Calculated properties

Compound, Space group, Method, Elastic stiffness constant C44 [GPa], Poisson's ratio νH in the Hill approximation, Polycrystalline longitudinal sound velocity [km/s], Polycrystalline transverse sound velocity [km/s], Debye temperature from elastic constants [K]
hexagonal MoRuCo, "P6_3/mmc, No. 194", PET-OMat-S (machine-learned potential), 109.0, 0.283, 6.472, 3.560, 499.6
trigonal HgCd3Se2Te2, "P3m1, No. 156", PET-MAD-S 1.6+D3(BJ) (machine-learned potential), 11.38, 0.360, 3.158, 1.478, 156.9